K2TiF6 (space group #186) was studied in r2SCAN meta-GGA, where its elastic tensor component C11 equals 48.7 GPa, its elastic tensor component C12 equals 18.3 GPa, its elastic tensor component C13 equals 18.0 GPa, its elastic tensor component C33 equals 42.6 GPa and its elastic tensor component C44 equals 13.9 GPa.

Within r2SCAN meta-GGA, SmRu2B2 (space group Fddd) is found to have an elastic tensor component C11 of 253 GPa, an elastic tensor component C12 of 152 GPa, an elastic tensor component C13 of 172 GPa, an elastic tensor component C22 of 328 GPa, an elastic tensor component C23 of 105 GPa and an elastic tensor component C33 of 261 GPa.

Ba2Tb2Co4O11 (space group P2) was studied in r²SCAN+U, where its elastic tensor component C46 equals -0.8 GPa.

Within r²SCAN+U, low-temperature V3O5 is found to have an elastic tensor component C44 of 104 GPa, an elastic tensor component C55 of 83.4 GPa, an elastic tensor component C66 of 85.7 GPa, an elastic tensor component C15 of 15.6 GPa, an elastic tensor component C25 of 9.7 GPa and an elastic tensor component C35 of -28.8 GPa.

Within r2SCAN meta-GGA, Nb3Cu2 (space group #139) is found to have an elastic tensor component C11 of 240 GPa, an elastic tensor component C12 of 148 GPa, an elastic tensor component C13 of 121 GPa, an elastic tensor component C33 of 289 GPa, an elastic tensor component C44 of 54.0 GPa and an elastic tensor component C66 of 70.7 GPa.

Within r²SCAN+rVV10, C5H4AgN2O6Re (space group #14) is found to have an elastic tensor component C46 of 2.0 GPa.

KC2O4N5·2H2O (space group P1) was studied in r²SCAN+rVV10, where its elastic tensor component C24 equals 4.3 GPa, its elastic tensor component C25 equals -0.7 GPa, its elastic tensor component C26 equals -7.0 GPa, its elastic tensor component C34 equals 11.3 GPa, its elastic tensor component C35 equals 2.1 GPa and its elastic tensor component C36 equals -10.7 GPa.

Within r2SCAN meta-GGA, CuSnIrS4 (space group #74) is found to have an elastic tensor component C11 of 157 GPa, an elastic tensor component C12 of 51.5 GPa, an elastic tensor component C13 of 65.7 GPa, an elastic tensor component C22 of 184 GPa, an elastic tensor component C23 of 69.1 GPa and an elastic tensor component C33 of 150 GPa.

Ta2Ir2InSb (space group I-42d) was studied in r2SCAN meta-GGA, where its elastic tensor component C11 equals 292 GPa, its elastic tensor component C12 equals 146 GPa, its elastic tensor component C13 equals 147 GPa, its elastic tensor component C33 equals 291 GPa, its elastic tensor component C44 equals 84.9 GPa and its elastic tensor component C66 equals 85.6 GPa.

SrCu3Zn (space group #74) was studied in r2SCAN meta-GGA, where its elastic tensor component C44 equals 13.9 GPa, its elastic tensor component C55 equals 35.6 GPa and its elastic tensor component C66 equals 31.6 GPa.

Sr5Ti2N6 (space group #2) was studied in r2SCAN meta-GGA, where its elastic tensor component C24 equals -7.9 GPa, its elastic tensor component C25 equals 2.4 GPa, its elastic tensor component C26 equals -6.6 GPa, its elastic tensor component C34 equals -0.7 GPa, its elastic tensor component C35 equals 2.9 GPa and its elastic tensor component C36 equals 11.2 GPa.

HgIn4P4S (space group R3m) was studied in r²SCAN+rVV10, where its elastic tensor component C11 equals 114 GPa, its elastic tensor component C12 equals 46.9 GPa, its elastic tensor component C13 equals 42.1 GPa, its elastic tensor component C33 equals 127 GPa, its elastic tensor component C44 equals 25.7 GPa and its elastic tensor component C14 equals -10.6 GPa.

Sc3ZrRh4 (space group #166) was studied in r2SCAN meta-GGA, where its elastic tensor component C11 equals 210 GPa, its elastic tensor component C12 equals 136 GPa, its elastic tensor component C13 equals 117 GPa, its elastic tensor component C33 equals 230 GPa, its elastic tensor component C44 equals 25.0 GPa and its elastic tensor component C14 equals -21.5 GPa.

MgCo2(PO4)2F2 (space group #2) was studied in r²SCAN+U, where its elastic tensor component C44 equals 66.3 GPa, its elastic tensor component C55 equals 71.1 GPa, its elastic tensor component C66 equals 44.5 GPa, its elastic tensor component C14 equals -0.1 GPa, its elastic tensor component C15 equals -31.2 GPa and its elastic tensor component C16 equals -8.3 GPa.

Within r²SCAN+rVV10, K4PdAs2S8 (space group #2) is found to have an elastic tensor component C24 of -0.7 GPa, an elastic tensor component C25 of 1.4 GPa, an elastic tensor component C26 of -0.6 GPa, an elastic tensor component C34 of -6.0 GPa, an elastic tensor component C35 of 3.2 GPa and an elastic tensor component C36 of 1.8 GPa.

Y4GeTe4 (space group C2/m) was studied in r²SCAN+rVV10, where its elastic tensor component C11 equals 77.8 GPa, its elastic tensor component C12 equals 30.5 GPa, its elastic tensor component C13 equals 19.5 GPa, its elastic tensor component C22 equals 95.2 GPa, its elastic tensor component C23 equals 15.6 GPa and its elastic tensor component C33 equals 104 GPa.